monoclinic Np2AgI8 (C2/m, #12), Np-237 Mossbauer data / r2SCAN+rVV10 / isomer shift against NpAl2 (Np) 28 mm/s